Rh2LaAs2 [C2/m]
functional: r2SCAN
optical reflectivity R at 450 nm: 41 %
optical reflectivity R at 550 nm: 45 %
optical reflectivity R at 633 nm: 48 %
optical reflectivity R at 650 nm: 49 %

CuY2Si3 [Imm2]
functional: r2SCAN
optical reflectivity R at 450 nm: 48 %
optical reflectivity R at 550 nm: 48 %
optical reflectivity R at 633 nm: 49 %
optical reflectivity R at 650 nm: 50 %

Al2La3 [P4/mbm]
functional: r2SCAN
optical reflectivity R at 450 nm: 58 %
optical reflectivity R at 550 nm: 56 %
optical reflectivity R at 633 nm: 58 %
optical reflectivity R at 650 nm: 58 %

Rh2Y3Ge3 [Cmcm]
functional: r2SCAN
optical reflectivity R at 450 nm: 45 %
optical reflectivity R at 550 nm: 43 %
optical reflectivity R at 633 nm: 46 %
optical reflectivity R at 650 nm: 47 %

Pd4La3Si2 [C2/m]
functional: r2SCAN
optical reflectivity R at 450 nm: 44 %
optical reflectivity R at 550 nm: 47 %
optical reflectivity R at 633 nm: 57 %
optical reflectivity R at 650 nm: 58 %

ZnY5Si2 [I4/mcm]
functional: r2SCAN
optical reflectivity R at 450 nm: 38 %
optical reflectivity R at 550 nm: 43 %
optical reflectivity R at 633 nm: 46 %
optical reflectivity R at 650 nm: 48 %

Ru2La2Ge [C2/c]
functional: r2SCAN
optical reflectivity R at 450 nm: 56 %
optical reflectivity R at 550 nm: 56 %
optical reflectivity R at 633 nm: 57 %
optical reflectivity R at 650 nm: 57 %

OsYGeSi [P21/m]
functional: r2SCAN
optical reflectivity R at 450 nm: 43 %
optical reflectivity R at 550 nm: 40 %
optical reflectivity R at 633 nm: 41 %
optical reflectivity R at 650 nm: 41 %

Ru5ScY2B2 [P4/mbm]
functional: r2SCAN
optical reflectivity R at 450 nm: 42 %
optical reflectivity R at 550 nm: 40 %
optical reflectivity R at 633 nm: 54 %
optical reflectivity R at 650 nm: 57 %

PtFe2Mn [I4/mmm]
functional: r2SCAN
optical reflectivity R at 450 nm: 57 %
optical reflectivity R at 550 nm: 57 %
optical reflectivity R at 633 nm: 57 %
optical reflectivity R at 650 nm: 57 %

Zn2PdIr2MgY3 [Amm2]
functional: r2SCAN
optical reflectivity R at 450 nm: 52 %
optical reflectivity R at 550 nm: 54 %
optical reflectivity R at 633 nm: 60 %
optical reflectivity R at 650 nm: 62 %

GaIrMg2 [P63/mmc]
functional: r2SCAN
optical reflectivity R at 450 nm: 53 %
optical reflectivity R at 550 nm: 52 %
optical reflectivity R at 633 nm: 44 %
optical reflectivity R at 650 nm: 43 %